{"compound": "rubidium hydrosulfide (RbHS)", "space_group": "P2_1/m, #11", "system": "+1.5% (010) biaxial strain", "method": "PBEsol", "wavenumber of the lowest-lying optical phonon at the Brillouin zone centre (negative if imaginary) [cm⁻¹]": 30.58, "⟨ε_∞⟩": 2.887, "long-wavelength refractive index n_∞ averaged over polarisation directions": 1.699}
{"compound": "VPd2Al intermetallic", "space_group": "Fm-3m, #225", "method": "r2SCAN", "remark": "not the ground state", "wavenumber of the lowest-lying optical phonon at the Brillouin zone centre (negative if imaginary) [cm⁻¹]": 115.2}
{"compound": "C16 Zr2Ni", "space_group": "I4/mcm, #140", "method": "vdW-DF-cx", "wavenumber of the lowest-lying optical phonon at the Brillouin zone centre (negative if imaginary) [cm⁻¹]": 125.6}
{"compound": "P1 Sc3 Te2", "space_group": "I4/mmm, #139", "method": "r2SCAN", "wavenumber of the lowest-lying optical phonon at the Brillouin zone centre (negative if imaginary) [cm⁻¹]": 58.65}
{"compound": "Ba2AgCu intermetallic", "space_group": "R3m, #160", "method": "PBEsol", "wavenumber of the lowest-lying optical phonon at the Brillouin zone centre (negative if imaginary) [cm⁻¹]": 48.45}
{"compound": "titanium nitride Ti6N", "space_group": "P-31m, #162", "system": "+1.5% (0001) biaxial strain", "method": "PET-OMat-S (machine-learned potential)", "wavenumber of the lowest-lying optical phonon at the Brillouin zone centre (negative if imaginary) [cm⁻¹]": 164.8}
{"compound": "calcium magnesium bismuth nitride CaMg3Bi2N6", "space_group": "P1, #1", "method": "PBEsol", "wavenumber of the lowest-lying optical phonon at the Brillouin zone centre (negative if imaginary) [cm⁻¹]": 93.33}
{"compound": "magnesium zinc oxide Mg3Zn2O5", "space_group": "I4/mmm, #139", "system": "under 3 GPa", "method": "PBEsol", "wavenumber of the lowest-lying optical phonon at the Brillouin zone centre (negative if imaginary) [cm⁻¹]": 113.9, "average lattice thermal conductivity at 300 K [W/(m·K)]": 15.37, "phonon thermal conductivity perpendicular to the c-axis at 300 K [W/(m·K)]": 17.04, "orientation-averaged phonon thermal conductivity at 300 K for isotopically pure material [W/(m·K)]": 15.76}